## K2HgPo2 (#72)
r²SCAN+rVV10 results
unit cell volume: 798.8 Å³
number of formula units Z: 4
volume per atom: 39.94 Å³